We ran HSE06 + spin-orbit coupling on TlBa₂SbO₆ (Fm-3m, cubic) and found that its undoped conductivity over relaxation time (900 K) is 0.020 ×10¹⁸ per Ω m s.